Simulation summary

Fe2PtI8 (space group C2/m); r2SCAN+U+rVV10; magnetic moment: 0.0 Bohr magnetons per atom
CoNi12Cu3 (space group P4/mmm); vdW-DF2; magnetic moment: 0.5 Bohr magnetons per atom
VZrPt2S8 (space group P3m1), at 1 GPa; MVS; magnetic moment: 0.1 Bohr magnetons per atom
Zn4SnP2S3 (space group I-4m2); HSEsol; magnetic moment: 0.0 Bohr magnetons per atom
K3RuO4F (space group I4/mcm); r2SCAN; magnetic moment: 0.0 Bohr magnetons per atom
Li2CaSiS4 (space group I-42m); r2SCAN+rVV10; magnetic moment: 0.0 Bohr magnetons per atom
VPt14Zn (space group P4/mmm); r2SCAN; magnetic moment: 0.0 Bohr magnetons per atom
Sc3ZrSn2 (space group Cmmm); r2SCAN; magnetic moment: 0.4 Bohr magnetons per atom
Hf2CrPt (space group P4/mmm); vdW-DF-C09; magnetic moment: 0.1 Bohr magnetons per atom
Y2SiTe (space group I41/amd); r2SCAN; magnetic moment: 0.0 Bohr magnetons per atom
InFeGaF6 (space group C2), spins up-down-up-down; WC; magnetic moment: 0.0 Bohr magnetons per atom
ZrV2Ru3 (space group P4/mmm); r2SCAN; magnetic moment: 0.0 Bohr magnetons per atom
Ce4ReBr5 (space group C2/m); r2SCAN+U; magnetic moment: 0.5 Bohr magnetons per atom
CrPd5Zn2 (space group Pbam); r2SCAN; magnetic moment: 0.0 Bohr magnetons per atom
Li24Nb7TcO32 (space group Cm); r2SCAN (remark: the magnetic order is undecided); magnetic moment: 0.0 Bohr magnetons per atom
PdCo2B (space group Cmcm); r2SCAN; magnetic moment: 0.7 Bohr magnetons per atom
Ti6Fe5Ge (space group Immm); r2SCAN; magnetic moment: 0.2 Bohr magnetons per atom
Cr7Ga (space group I4/mmm); LDA; magnetic moment: 0.0 Bohr magnetons per atom
gupeiite (Fe3Si); vdW-DF2; magnetic moment: 1.3 Bohr magnetons per atom; vs lab value: saturation moment per atom 1.15 μB (D0_3, polycrystal, 300 K, MPMS magnetometry)
Mn6GeGa (space group Amm2); LDA; magnetic moment: 1.0 Bohr magnetons per atom
Cu3Ag2 (space group I4/mmm); r2SCAN; magnetic moment: 0.0 Bohr magnetons per atom
ScPuCl5 (space group C2/c); r2SCAN+rVV10; magnetic moment: 0.9 Bohr magnetons per atom
TiTa8 (space group I4/mmm); r2SCAN; magnetic moment: 0.0 Bohr magnetons per atom
MnV2Se4 (space group C2/m); r2SCAN; magnetic moment: 0.0 Bohr magnetons per atom
WMo2MnB4 (space group Amm2); r2SCAN; magnetic moment: 0.3 Bohr magnetons per atom
CsScO2 (space group P63/mmc); r2SCAN+rVV10; magnetic moment: 0.0 Bohr magnetons per atom
rutile VO2 (space group P42/mnm), at 2.5 GPa; HSE06; magnetic moment: 0.3 Bohr magnetons per atom
Tl2PbIn2Te3 (space group I4cm); r2SCAN+rVV10; magnetic moment: 0.0 Bohr magnetons per atom
MoAl2 (space group P6222); r2SCAN; magnetic moment: 0.0 Bohr magnetons per atom
NaSrCu (space group P-3m1); r2SCAN; magnetic moment: 0.0 Bohr magnetons per atom
CrAu14Ge (space group Amm2); r2SCAN; magnetic moment: 0.0 Bohr magnetons per atom
double perovskite La2NiRuO6; r2SCAN+U; magnetic moment: 0.0 Bohr magnetons per atom